First-principles data

## cubic antiperovskite Sr3AsN
PBEsol, harmonic results
minimum PBEsol ω_opt at Γ (< 0 if imaginary): 56 1/cm
PBEsol wavenumber of the highest mode at q = 0 with no LO-TO correction: 264 1/cm
lowest cell-doubling zone-boundary phonon frequency from PBEsol (imaginary frequencies given as negative): -48 1/cm
GGA-PBEsol frequency of the leading phonon instability (negative, 0 if absent): -48 1/cm
maximum phonon frequency (PBEsol): 439 1/cm

## SrRhGa [P4/nmm]
PBEsol, harmonic results
minimum PBEsol ω_opt at Γ (< 0 if imaginary): 93 1/cm
PBEsol wavenumber of the highest mode at q = 0 with no LO-TO correction: 233 1/cm
lowest cell-doubling zone-boundary phonon frequency from PBEsol (imaginary frequencies given as negative): 32 1/cm
GGA-PBEsol frequency of the leading phonon instability (negative, 0 if absent): 0 1/cm
maximum phonon frequency (PBEsol): 233 1/cm
mean vibrational frequency calculated with the PBEsol functional: 138 1/cm

## NaTl3Se4 [I422], element: Na
PBEsol, harmonic results
minimum PBEsol ω_opt at Γ (< 0 if imaginary): 26 1/cm
PBEsol wavenumber of the highest mode at q = 0 with no LO-TO correction: 194 1/cm
lowest cell-doubling zone-boundary phonon frequency from PBEsol (imaginary frequencies given as negative): 20 1/cm
GGA-PBEsol frequency of the leading phonon instability (negative, 0 if absent): 0 1/cm
maximum phonon frequency (PBEsol): 194 1/cm
mean vibrational frequency calculated with the PBEsol functional: 91 1/cm

## LuOs2Si2 [I4/mmm]
PBEsol, harmonic results
minimum PBEsol ω_opt at Γ (< 0 if imaginary): 100 1/cm
PBEsol wavenumber of the highest mode at q = 0 with no LO-TO correction: 466 1/cm
lowest cell-doubling zone-boundary phonon frequency from PBEsol (imaginary frequencies given as negative): 68 1/cm
GGA-PBEsol frequency of the leading phonon instability (negative, 0 if absent): 0 1/cm
maximum phonon frequency (PBEsol): 467 1/cm
mean vibrational frequency calculated with the PBEsol functional: 225 1/cm

## Ti3CdB4 [R-3m]
PBEsol, harmonic results
minimum PBEsol ω_opt at Γ (< 0 if imaginary): 79 1/cm
PBEsol wavenumber of the highest mode at q = 0 with no LO-TO correction: 915 1/cm
lowest cell-doubling zone-boundary phonon frequency from PBEsol (imaginary frequencies given as negative): 36 1/cm
GGA-PBEsol frequency of the leading phonon instability (negative, 0 if absent): 0 1/cm
maximum phonon frequency (PBEsol): 916 1/cm
mean vibrational frequency calculated with the PBEsol functional: 455 1/cm

## Ti4NiH5 [I-4m2], element: H
PBEsol, harmonic results
minimum PBEsol ω_opt at Γ (< 0 if imaginary): 117 1/cm
PBEsol wavenumber of the highest mode at q = 0 with no LO-TO correction: 1414 1/cm
lowest cell-doubling zone-boundary phonon frequency from PBEsol (imaginary frequencies given as negative): -57 1/cm
GGA-PBEsol frequency of the leading phonon instability (negative, 0 if absent): -57 1/cm
maximum phonon frequency (PBEsol): 1420 1/cm

## ThTc2Si2 [I4/mmm], element: Tc
PBEsol, harmonic results
minimum PBEsol ω_opt at Γ (< 0 if imaginary): 93 1/cm
PBEsol wavenumber of the highest mode at q = 0 with no LO-TO correction: 386 1/cm
lowest cell-doubling zone-boundary phonon frequency from PBEsol (imaginary frequencies given as negative): 59 1/cm
GGA-PBEsol frequency of the leading phonon instability (negative, 0 if absent): 0 1/cm
maximum phonon frequency (PBEsol): 393 1/cm
mean vibrational frequency calculated with the PBEsol functional: 216 1/cm

## 1T-Li2NiO2
PBEsol, harmonic results
minimum PBEsol ω_opt at Γ (< 0 if imaginary): 272 1/cm
PBEsol wavenumber of the highest mode at q = 0 with no LO-TO correction: 563 1/cm
lowest cell-doubling zone-boundary phonon frequency from PBEsol (imaginary frequencies given as negative): 113 1/cm
GGA-PBEsol frequency of the leading phonon instability (negative, 0 if absent): 0 1/cm
maximum phonon frequency (PBEsol): 664 1/cm
mean vibrational frequency calculated with the PBEsol functional: 388 1/cm

## CoPtO2 delafossite, element: Pt
PBEsol, harmonic results
minimum PBEsol ω_opt at Γ (< 0 if imaginary): 162 1/cm
PBEsol wavenumber of the highest mode at q = 0 with no LO-TO correction: 709 1/cm
lowest cell-doubling zone-boundary phonon frequency from PBEsol (imaginary frequencies given as negative): 85 1/cm
GGA-PBEsol frequency of the leading phonon instability (negative, 0 if absent): 0 1/cm
maximum phonon frequency (PBEsol): 712 1/cm
mean vibrational frequency calculated with the PBEsol functional: 415 1/cm
experiment: highest zone-centre phonon 728 cm⁻¹ (delafossite, A1g, highest of Raman-active modes only, Raman scattering)

## LiVWO6 [R3]
PBEsol, harmonic results
minimum PBEsol ω_opt at Γ (< 0 if imaginary): 122 1/cm
PBEsol wavenumber of the highest mode at q = 0 with no LO-TO correction: 961 1/cm
lowest cell-doubling zone-boundary phonon frequency from PBEsol (imaginary frequencies given as negative): 84 1/cm
GGA-PBEsol frequency of the leading phonon instability (negative, 0 if absent): 0 1/cm
maximum phonon frequency (PBEsol): 963 1/cm
mean vibrational frequency calculated with the PBEsol functional: 397 1/cm